DFT results

LaPdZn (space group P-62m) by r2SCAN => bulk modulus 78 GPa
MgSbS2Br (space group C2/m) by r²SCAN+rVV10 => electron mass (along b) 0.20 m_e, electron mass (at 22° from the normal to the ab plane) 0.96 m_e, electron mass (at 14° from [10−1]) 6.2 m_e
BiSiTe$_{3}$ (space group P$\bar{3}$1m), $\mathrm{V_{Te}}$ defect, in the growth that favours it most by r²SCAN+rVV10 with HSE06 band edges (remark: further charges may be stable) => formation energy with Fermi level at valence band top (charge +2) 1.42 eV, formation energy with Fermi level at valence band top (charge +1) 1.76 eV, formation energy with Fermi level at valence band top (charge 0) 1.60 eV, formation energy with Fermi level at valence band top (charge -2) 3.06 eV, formation energy with Fermi level at valence band top (charge -3) 4.41 eV, formation energy with Fermi level at valence band top (charge -4) 5.91 eV
NbRhNi (space group P63/mmc) by PBEsol => bulk modulus 250 GPa
TbBi2O4Br (space group P4/mmm) by r2SCAN => electron density of states mass 0.28 m_e, effective density of conduction states at 300 K 3.8e+18 per cm³, distance to the next conduction band 2.04 eV, hole mass 1.0 m_e, hole density of states mass 1.9 m_e, effective density of valence states at 300 K 6.7e+19 per cm³
KLiRuCl$_{6}$ (space group P$\bar{3}$1c) by r²SCAN+rVV10 => formation energy -1.42 eV per atom
La$_{2}$SbN (space group Pnma) by r²SCAN+rVV10 => bulk over shear modulus 1.96, longitudinal sound speed 3.44 km/s, transverse sound speed 1.90 km/s, mean sound speed 2.11 km/s, Debye temperature 209 K, minimum lattice thermal conductivity 0.44 W/(m K)
beta-Ca2SiO4 (space group P21/c), Mn on Ca's site, site 4e at 0.02 0.0 0.3 by r²SCAN with HSE06 band edges (remark: further charges may be stable) => zero phonon line (electron capture at charge +1) 4.61 eV, relaxation energy (electron capture at charge +1) 2.24 eV, mean phonon energy (electron capture at charge +1) 62 meV, emission peak if radiative (electron capture at charge +1) 2.37 eV, emission width at 300 K (electron capture at charge +1) 0.96 eV
CaBiTaO$_{6}$ (space group P$\bar{3}$1c) by r2SCAN => energy above hull 100 meV/atom, cohesive energy 5.57 eV/atom, density 6.89 g/cm³, formation energy with spin-orbit coupling -2.258 eV/atom
PbO (plumbous oxide) (space group Pnma), hole carriers by r²SCAN with spin–orbit coupling => Seebeck coefficient at 300 K (doping 1e+18 per cm³) 575 μV/K, Seebeck coefficient at 300 K (doping 1e+19 per cm³) 378 μV/K, Seebeck coefficient at 300 K (doping 1e+20 per cm³) 189 μV/K, Seebeck coefficient at 300 K (doping 1e+21 per cm³) 79 μV/K
Y$_{2}$FeO$_{5}$ (space group Pnma) by r²SCAN+U => nearest neighbours (Fe–O) 1.82 Å, nearest neighbours (Y–O) 2.27 Å
Zr$_{2}$RuCu (space group P4/mmm) by r2SCAN => shear modulus 51.3 GPa, Young's modulus 139 GPa, Poisson ratio 0.35, density 8.32 g/cm³, hydrostatic bulk modulus 157 GPa, universal anisotropy index 0.86
Mn$_{3}$Si$_{4}$ (space group I4/mmm), (101) surface, 8.5 Å film by r2SCAN => mean distance to the nearest neighbour 2.371 Å, distance between the film's outermost nuclei 8.161 Å, shortest distance between two atoms 2.309 Å
Ca$_{5}$B$_{3}$O$_{9}$F (space group Cm), at 4 GPa by PBEsol (remark: without LO-TO splitting) => highest zone-center phonon frequency 1353 cm⁻¹
CaZnOSe (space group R3m) by Meep, on r²SCAN with the gap of HSE06 => wire-grid extinction ratio at 193 nm 36.8 dB, wire-grid transmittance at 193 nm 26 %
BiPO4 (space group P21/m), O vacancy, site 4f at 0.17 0.58 0.21 by DD-RSH-CAM (remark: further charges may be stable) => transition level above valence band (+2/0) 3.95 eV, transition level below conduction band (+2/0) 2.61 eV